Calculated properties

- tetragonal TiPd2Sn (space group I4/mmm): MS1 electronic DOS in a window of about ±0.2 eV centered on the Fermi energy 0.520 states/eV per atom, mean Fermi speed 3.734 10⁵ m/s
- ScHf2Ru3 (space group P4/mmm): DFT (r2SCAN) Sc 3d orbital occupancy per atom 1.8, mean energy of the filled scandium 3d states measured from the Fermi level -1.88 eV, Hf 5d orbital occupancy per atom 2.9, mean energy of the filled hafnium 5d states measured from the Fermi level -2.59 eV, Ru 4d orbital occupancy per atom 7.4, mean energy of the filled ruthenium 4d states measured from the Fermi level -2.18 eV
- TiNb2Pt (space group P42/mmc): DFT (r2SCAN) g(EF) 0.62 per eV per atom
- ZrSiO4 (space group I41/amd), vacancy of O next to a vacancy of Si: PBE0 (remark: the host may rearrange around v_O–v_Si(+1); v_O–v_Si can rearrange into a lower defect) ε(+/2-) − Ev 2.83 eV
- monoclinic KSbO2 (space group C2/c), hole transport: r2SCAN+SOC 600 K Seebeck coefficient when doped to 1e+18 carriers per cubic centimeter 757 uV/K, 600 K Seebeck coefficient when doped to 1e+19 carriers per cubic centimeter 559 uV/K, 600 K Seebeck coefficient when doped to 1e+20 carriers per cubic centimeter 361 uV/K, 600 K Seebeck coefficient when doped to 1e+21 carriers per cubic centimeter 170 uV/K
- Na2LiBiCl6 (space group R3): r2SCAN+rVV10 electric field gradient Vzz at Li 0.012 ×10²¹ V/m², Li quadrupolar asymmetry parameter ηQ 0.00, Li quadrupolar coupling magnitude 0.012 MHz, frequency of the uppermost Li NQR line 0.006 MHz, electric field gradient Vzz at Bi 0.39 ×10²¹ V/m², Bi quadrupolar asymmetry parameter ηQ 0.00
- alpha-alumina (space group R-3c), Si_Al-C_Al complex: PBE0 (remark: C_Al–Si_Al(-3) has rearranged away from the named sites; the host may rearrange around C_Al–Si_Al(-3); C_Al–Si_Al(-4) can rearrange into a lower defect; C_Al–Si_Al(-4) has rearranged away from the named sites; the host may rearrange around C_Al–Si_Al(-4); C_Al–Si_Al(-4) may not be converged) ε(3-/4-) − Ev 7.44 eV
- orthorhombic Y10IrSb5 (space group Pmc21): r2SCAN+rVV10 average Bader volume per Y atom 19.1 Å3, average Bader volume per Ir atom 40.0 Å3, average Bader volume per Sb atom 41.7 Å3
- Sn2Ge2Si3 (space group R3m), +1.6% biaxial strain in the (0001) plane: SCAN elastic strain energy 6.062 meV atom⁻¹, mean in-plane stress σ∥ (positive = tensile) 2.432 GPa
- cubic YPo (space group Fm-3m): r2SCAN+SOC calculated electronic band gap 0.00 eV
- Sc3Co2Zn (space group P4/mmm): DFT (r2SCAN) normalized volume derivative of the magnetic moment, (V/M)(dM/dV) 1.53, bulk modulus of elasticity 90.4 GPa
- orthorhombic Pb2CSn (space group Ama2), (001)-plane biaxial strain: +1.5%: DFT (r2SCAN) atomic volume 26.9 A^3/atom